Calculated properties

- HgCd2SeS2 [Cmc21]: r²SCAN+rVV10 unit cell volume (Z = 4) 631.2 Å³
- quadruple perovskite YCu3Mn4O12: r²SCAN+U unit cell volume 382.0 Å³, number of atoms in the cell 40
- ordered Sn0.5Ge0.5O2 [C2]: SevenNet-0 (machine-learned potential) unit cell volume (24 atoms) 464.5 Å³
- ordered MgSn0.5Si0.5O3 [R3]: PBE+U unit-cell volume (hexagonal axes, 30 atoms) 308.6 Å³
- Li2Rh3B2 [Pbam]: r2SCAN unit cell volume (14 atoms) 153.9 Å³
- Sr3C6Se2I2 [P-3m1]: r²SCAN+rVV10 volume of the conventional unit cell (Z = 1) 297.7 Å³
- La2AgAuSi2 [C2/m]: HSE06 unit cell volume 561.8 Å³, number of atoms in the cell 24
- ilmenite-type ZnMnO3: r2SCAN unit cell volume (hexagonal axes) 291.6 Å³, number of formula units Z 6, volume per atom 9.720 Å³
- Sc5InN6 [Pmmm]: r2SCAN unit-cell volume 139.1 Å³, number of atoms in the cell 12
- SiC [P63/mmc]: r2SCAN unit cell volume 33.54 Å³, number of atoms in the cell 4
- RbKBa3Hf2O5ClF5 [P4/nmm]: r²SCAN+rVV10 unit cell volume (Z = 2) 630.4 Å³
- Y2Rh3Si5 [Ibam]: r2SCAN cell volume V 652.4 Å³, number of formula units Z 4, volume per atom 16.31 Å³
- Sr(SCN)2 [C2/c]: r²SCAN+rVV10 conventional cell volume (28 atoms) 520.8 Å³
- PtGeS [Pca21]: r2SCAN volume of the unit cell (Z = 4) 205.3 Å³
- CdI2-type HfS2: r²SCAN+D3(BJ) conventional cell volume (3 atoms) 66.54 Å³
- In2Ga2BSb5 [R3m]: r2SCAN volume of the conventional unit cell (hexagonal axes) 877.7 Å³, number of formula units Z 3
- YScIn2N4 [Cm]: SevenNet-0 (machine-learned potential) cell volume V 210.1 Å³, number of formula units Z 2, volume per atom 13.13 Å³
- monoclinic TlGaSe2 [C2/c]: AM05 (remark: it relaxed far from the starting structure) unit cell volume (64 atoms) 1829 Å³
- Y2Se3 [P-3m1]: LDA volume of the unit cell 125.1 Å³, number of atoms in the cell 5
- Co2AlGe2 [P-3m1]: r2SCAN unit cell volume 66.15 Å³, number of atoms in the cell 5, volume per atom 13.23 Å³
- Pu5Nb2O12 [C2/m]: r2SCAN unit cell volume (38 atoms) 547.2 Å³
- antiperovskite Lu3InN: PBE volume of the unit cell (Z = 1) 102.6 Å³, volume per atom 20.51 Å³
- Be3N2 [Ia-3]: r2SCAN volume of the unit cell (80 atoms) 534.4 Å³
- InAlSe2 [C2/c]: PET-OMat-S (machine-learned potential) cell volume V 458.8 Å³, number of formula units Z 4